First-principles data

Q: What does PBEsol give for K4RbF5 (space group C2/m, no. 12)?
A: The unit-cell volume is 387.1 Å³ and the number of formula units Z is 2.

Q: What does r²SCAN+rVV10 give for W16NbTa15O87Te (space group R3m, no. 160)?
A: The volume of the unit cell (hexagonal axes) is 5627 Å³ and the number of atoms in the cell is 360.